{"compound": "TlPuF4", "space_group": "P4/mmm", "method": "r²SCAN", "magnitude of m_s(Pu) with SOC [μ_B]": 4.35}
{"compound": "BaSr2MgSi2O8", "space_group": "P-3m1", "method": "r2SCAN shifted to the HSE06 gap", "n_o(589 nm)": 1.75, "refractive index n in the crystallographic c direction at λ = 589 nm": 1.79}